monoclinic Ba₂Zn₃Al (Cm, #8) by DFT-r2SCAN → elastic stiffness constant C46 7.2 GPa
monoclinic Fe(NH₃)₂C₂O₄ (C2/c, #15) by r2SCAN+U+rVV10 → elastic stiffness constant C44 6.9 GPa, elastic stiffness constant C55 8.4 GPa, elastic stiffness constant C66 5.4 GPa, elastic stiffness constant C15 7.2 GPa, elastic stiffness constant C25 -4.1 GPa, elastic stiffness constant C35 -1.5 GPa
monoclinic C₁₂H₈Ca₂O₆ (P2₁/c, #14) by r2SCAN+rVV10 → elastic stiffness constant C46 1.8 GPa
La6Al2SiS14 (P3) by DFT-r2SCAN → elastic stiffness constant C11 112 GPa, elastic stiffness constant C12 40.3 GPa, elastic stiffness constant C13 45.4 GPa, elastic stiffness constant C33 80.7 GPa, elastic stiffness constant C44 34.4 GPa, elastic stiffness constant C14 2.2 GPa
Y2ZrN3 (I4/mmm) by DFT-r2SCAN → elastic stiffness constant C11 379 GPa, elastic stiffness constant C12 112 GPa, elastic stiffness constant C13 89.8 GPa, elastic stiffness constant C33 402 GPa, elastic stiffness constant C44 139 GPa, elastic stiffness constant C66 154 GPa
hexagonal Ca₂Pt₇Al₁₂ (P-6, #174) by DFT-r2SCAN → elastic stiffness constant C11 177 GPa, elastic stiffness constant C12 95.4 GPa, elastic stiffness constant C13 102 GPa, elastic stiffness constant C33 209 GPa, elastic stiffness constant C44 55.3 GPa
BiMn2O2(AsO4) (Pnma) by r2SCAN+U → elastic stiffness constant C11 104 GPa, elastic stiffness constant C12 49.8 GPa, elastic stiffness constant C13 65.5 GPa, elastic stiffness constant C22 208 GPa, elastic stiffness constant C23 70.3 GPa, elastic stiffness constant C33 161 GPa
tetragonal TaNbMoRh (P4mm, #99) by DFT-r2SCAN → elastic stiffness constant C11 356 GPa, elastic stiffness constant C12 193 GPa, elastic stiffness constant C13 164 GPa, elastic stiffness constant C33 375 GPa, elastic stiffness constant C44 76.0 GPa, elastic stiffness constant C66 69.1 GPa
monoclinic Cs(H₃PO₄)(H₂PO₄) (P2₁/c, #14) by DFT-r2SCAN → elastic stiffness constant C11 19.4 GPa, elastic stiffness constant C12 9.8 GPa, elastic stiffness constant C13 9.9 GPa, elastic stiffness constant C22 39.6 GPa, elastic stiffness constant C23 7.7 GPa, elastic stiffness constant C33 65.7 GPa
orthorhombic Ti₂NbPt (Ama2, #40) by DFT-r2SCAN → elastic stiffness constant C44 113 GPa, elastic stiffness constant C55 78.0 GPa, elastic stiffness constant C66 79.8 GPa
orthorhombic Mg₂ZnSe₂S (Cmc2₁, #36) by DFT-r2SCAN → elastic stiffness constant C11 89.1 GPa, elastic stiffness constant C12 47.5 GPa, elastic stiffness constant C13 39.5 GPa, elastic stiffness constant C22 87.2 GPa, elastic stiffness constant C23 38.9 GPa, elastic stiffness constant C33 91.4 GPa
Rb2NaVF6 (R-3m) by r2SCAN+U → elastic stiffness constant C11 84.8 GPa, elastic stiffness constant C12 29.1 GPa, elastic stiffness constant C13 29.9 GPa, elastic stiffness constant C33 84.4 GPa, elastic stiffness constant C44 26.7 GPa, elastic stiffness constant C14 -1.1 GPa
monoclinic Ti₃Ta₂Co₂ (C2/m, #12) by DFT-r2SCAN → elastic stiffness constant C11 274 GPa, elastic stiffness constant C12 114 GPa, elastic stiffness constant C13 123 GPa, elastic stiffness constant C22 250 GPa, elastic stiffness constant C23 106 GPa, elastic stiffness constant C33 262 GPa
monoclinic K₂YBiTe₄ (P2/m, #10) by r2SCAN+rVV10 → elastic stiffness constant C44 22.0 GPa, elastic stiffness constant C55 22.1 GPa, elastic stiffness constant C66 22.7 GPa, elastic stiffness constant C15 -10.1 GPa, elastic stiffness constant C25 10.3 GPa, elastic stiffness constant C35 0.2 GPa
InNb3O9 (P21) by DFT-r2SCAN → elastic stiffness constant C44 25.0 GPa, elastic stiffness constant C55 99.5 GPa, elastic stiffness constant C66 14.8 GPa, elastic stiffness constant C15 -13.2 GPa, elastic stiffness constant C25 -4.7 GPa, elastic stiffness constant C35 -35.4 GPa
monoclinic La₄Co₂Sn₅ (C2/m, #12) by DFT-r2SCAN → elastic stiffness constant C44 49.7 GPa, elastic stiffness constant C55 45.7 GPa, elastic stiffness constant C66 33.0 GPa, elastic stiffness constant C15 2.5 GPa, elastic stiffness constant C25 1.3 GPa, elastic stiffness constant C35 -0.5 GPa
monoclinic BaPt₂Ga₂ (P2₁/c, #14) by DFT-r2SCAN → elastic stiffness constant C44 28.0 GPa, elastic stiffness constant C55 22.8 GPa, elastic stiffness constant C66 36.9 GPa, elastic stiffness constant C15 9.5 GPa, elastic stiffness constant C25 1.2 GPa, elastic stiffness constant C35 15.3 GPa
monoclinic Sm₄Mg₃Co₂ (P2/m, #10) by DFT-r2SCAN → elastic stiffness constant C11 60.1 GPa, elastic stiffness constant C12 36.2 GPa, elastic stiffness constant C13 34.1 GPa, elastic stiffness constant C22 68.4 GPa, elastic stiffness constant C23 33.8 GPa, elastic stiffness constant C33 57.2 GPa
FeTiV4O12 (C2) by r2SCAN+U → elastic stiffness constant C11 103 GPa, elastic stiffness constant C12 54.2 GPa, elastic stiffness constant C13 29.8 GPa, elastic stiffness constant C22 103 GPa, elastic stiffness constant C23 29.0 GPa, elastic stiffness constant C33 89.7 GPa
C13H9CoNO5 (C2/c) by r2SCAN+rVV10 → elastic stiffness constant C11 80.0 GPa, elastic stiffness constant C12 35.6 GPa, elastic stiffness constant C13 33.5 GPa, elastic stiffness constant C22 42.4 GPa, elastic stiffness constant C23 14.5 GPa, elastic stiffness constant C33 47.6 GPa
tetragonal Sc₂ZrSn (P4/mmm, #123) by DFT-r2SCAN → elastic stiffness constant C11 105 GPa, elastic stiffness constant C12 62.5 GPa, elastic stiffness constant C13 63.4 GPa, elastic stiffness constant C33 114 GPa, elastic stiffness constant C44 62.2 GPa, elastic stiffness constant C66 67.4 GPa
Sr2CaAlO (P4/mmm) by r2SCAN+rVV10 → elastic stiffness constant C11 73.9 GPa, elastic stiffness constant C12 23.8 GPa, elastic stiffness constant C13 34.5 GPa, elastic stiffness constant C33 92.4 GPa, elastic stiffness constant C44 40.2 GPa, elastic stiffness constant C66 31.9 GPa
monoclinic YAg₂BiS₄ (P2/m, #10) by DFT-r2SCAN → elastic stiffness constant C44 26.1 GPa, elastic stiffness constant C55 14.2 GPa, elastic stiffness constant C66 13.2 GPa, elastic stiffness constant C15 3.5 GPa, elastic stiffness constant C25 -3.2 GPa, elastic stiffness constant C35 -12.2 GPa
monoclinic Ag₂Ru₂O₇ (C2/m, #12) by DFT-r2SCAN → elastic stiffness constant C11 212 GPa, elastic stiffness constant C12 57.6 GPa, elastic stiffness constant C13 74.9 GPa, elastic stiffness constant C22 57.3 GPa, elastic stiffness constant C23 55.2 GPa, elastic stiffness constant C33 76.7 GPa
AlSiO₃(OH) phase Egg by DFT-r2SCAN → elastic stiffness constant C44 146 GPa, elastic stiffness constant C55 165 GPa, elastic stiffness constant C66 96.8 GPa, elastic stiffness constant C15 -35.8 GPa, elastic stiffness constant C25 -35.0 GPa, elastic stiffness constant C35 -7.1 GPa
monoclinic K₂MgPt₂O₆ (C2/m, #12) by DFT-r2SCAN → elastic stiffness constant C11 218 GPa, elastic stiffness constant C12 71.3 GPa, elastic stiffness constant C13 44.8 GPa, elastic stiffness constant C22 215 GPa, elastic stiffness constant C23 43.7 GPa, elastic stiffness constant C33 127 GPa
triclinic SmB₆O₈[B(OH)₃](OH)₅ (P-1, #2) by r2SCAN+rVV10 → elastic stiffness constant C45 -0.5 GPa, elastic stiffness constant C46 3.7 GPa, elastic stiffness constant C56 4.8 GPa
monoclinic Sc₄GaSe₂S (P2/m, #10) by DFT-r2SCAN → elastic stiffness constant C11 150 GPa, elastic stiffness constant C12 50.6 GPa, elastic stiffness constant C13 49.2 GPa, elastic stiffness constant C22 131 GPa, elastic stiffness constant C23 64.6 GPa, elastic stiffness constant C33 141 GPa
monoclinic silver tetrachloroaurate (C2/c, #15) by r2SCAN+rVV10 → elastic stiffness constant C11 31.9 GPa, elastic stiffness constant C12 11.0 GPa, elastic stiffness constant C13 16.2 GPa, elastic stiffness constant C22 26.7 GPa, elastic stiffness constant C23 21.2 GPa, elastic stiffness constant C33 31.0 GPa
BaTiP2S8 (P-3) by DFT-r2SCAN → elastic stiffness constant C15 3.5 GPa
orthorhombic NbRuSi (Pnma, #62) by DFT-r2SCAN → elastic stiffness constant C11 369 GPa, elastic stiffness constant C12 185 GPa, elastic stiffness constant C13 157 GPa, elastic stiffness constant C22 321 GPa, elastic stiffness constant C23 197 GPa, elastic stiffness constant C33 413 GPa
Ba3In2Si3 (Cmcm) by DFT-r2SCAN → elastic stiffness constant C11 63.1 GPa, elastic stiffness constant C12 28.0 GPa, elastic stiffness constant C13 18.5 GPa, elastic stiffness constant C22 43.7 GPa, elastic stiffness constant C23 12.3 GPa, elastic stiffness constant C33 89.3 GPa